First-principles data

We ran r2SCAN+DMFT at 600 K with a fixed double counting on Rh₃Cr [Pm3̄m] and found that its magnetic ions' share of the states at the poorer edge of the gap by DMFT, taken as 0 if there is no gap or a wide band sets it is 0.00 %.

When a Pb-site vacancy (VPb) in ZrPbO₄ [I4₁/a] is calculated with r2SCAN with HSE06 band edges, the zero phonon line (hole capture at charge +3) is 1.77 eV and the relaxation energy (hole capture at charge +3) is 1.72 eV.

We ran PET-OMat-S (machine-learned potential) on TiMnRhGe [F-43m] (remark: without LO-TO splitting) and found that its highest zone-center phonon frequency is 251 cm-1.

We ran rigid-ion Morse (force field) on NiMnO₂ [Cmmm] (at 12 GPa) and found that its volume is 9.4 Å³/atom.

When YScO3/PbZr0.5Ti0.5O3 on YScO3(001) is calculated with a dielectric-dependent hybrid + spin-orbit coupling, the hole barrier from the first layer into the second is -0.900 eV, the calculated first layer's gap is 6.718 eV and the calculated second layer's gap is 3.071 eV.

When Al₇CdLa₂ [P4mm] is calculated with PBEsol (remark: doubtful: the average over energy may be far from the value at the Fermi level itself, and can even change the other way), the density of states within about 0.2 eV of the Fermi level is 0.475 states/eV per atom.

We ran HSE06 on the H-Si pair (Hᵢ–Si_Al) in zinc-blende aluminum arsenide and found that its transition level above valence band (+2/0) is 0.53 eV and its transition level below conduction band (+2/0) is 1.56 eV.

We ran HSE06 on K2Pd2UTe4 [C2/m] and found that its calculated band gap is 0.00 eV.

When an O-site vacancy (VO) in SnHfSi₂O₇ [C2] (4c site (0.14, 0.19, 0.26), most favorable growth conditions for this defect) is calculated with r2SCAN with HSE06 band edges, the formation energy with Fermi level in mid gap is 2.90 eV.

We ran r2SCAN + spin-orbit coupling on negative charge carriers (e⁻) in RbBe₂(BO₃)F₂ (RBBF) [R32] and found that its highest power factor over relaxation time (300 K) is 3.1 ×10¹⁰ W/(m K² s), its highest power factor over relaxation time (600 K) is 8.7 ×10¹⁰ W/(m K² s) and its highest power factor over relaxation time (900 K) is 16 ×10¹⁰ W/(m K² s).

When In₃YS₆ [P2₁/m] is calculated with r2SCAN + spin-orbit coupling, the undoped Seebeck coefficient with scattering by density of states (900 K) is -835 μV/K.

We ran r2SCAN+rVV10 on La₂Cl₅ [P2₁/m] and found that its isochoric specific heat at 298 K is 0.365 J/(g K).